DFT results

According to HSE06+D3, a sheet of rhombohedral bismuth telluride (Bi₂Te₃) (R3m, #160) (1-layer-thick film) has a cleavage energy of 0.2 J/m2.
According to HSE06+D3, a sheet of Hf2Zr3S7Se3 (Cm) (2 layers) has a cleavage energy of 0.2 J/m2.
According to r2SCAN+rVV10, a sheet of monoclinic Bi₂Sb₄S₄Te₅ (Cm, #8) (2L) has a cleavage energy of 0.3 J/m2.
According to rVV10, a sheet of NbTe2 (P63/mmc) (3 layers) has a cleavage energy of 0.5 J/m2.